DFT results

crystal, symmetry, theory, result
rhombohedral AlIn2Y2N5, "R-3m, rhombohedral", DFT-PBEsol, "unit cell volume (hexagonal axes, 30 atoms) 372.0 Å³; volume per atom 12.40 Å³"
trigonal Zn4CdS5, "P3m1, trigonal", DFT-r2SCAN, unit cell volume 413.2 Å³; number of atoms in the cell 20
BC2N, R3m, DFT-PBE, unit cell volume (hexagonal axes) 70.56 Å³; number of formula units Z 3; volume per atom 5.880 Å³
CdVAlO4, Imma, DFT-r2SCAN, unit cell volume 310.0 Å³; number of atoms in the cell 28
In3GaTe4, I422, DFT (LDA), unit cell volume 467.2 Å³; number of formula units Z 2; volume per atom 29.20 Å³
monoclinic Ge5SSeTe3, "Cm, monoclinic", DFT-PBE, unit cell volume 513.8 Å³; number of formula units Z 2; volume per atom 25.69 Å³
Ba2BeAs2, Cmc21, PET-MAD-S 1.6 (machine-learned potential), unit cell volume (20 atoms) 615.4 Å³
tetragonal RhNiCa2Ge2, "P-4m2, tetragonal", DFT-r2SCAN, unit cell volume (6 atoms) 118.2 Å³
orthorhombic PtPd14Mn, "Amm2, orthorhombic", DFT-r2SCAN, unit cell volume (32 atoms) 479.4 Å³
geversite (platinum diantimonide), -, DFT-PBEsol, unit cell volume (Z = 4) 269.8 Å³
monoclinic LuAs3O9, "Cc, monoclinic", r2SCAN+rVV10, unit cell volume 792.5 Å³; number of formula units Z 4
triclinic Sn3AuCu, "P-1, triclinic", DFT-r2SCAN, unit cell volume (10 atoms) 216.8 Å³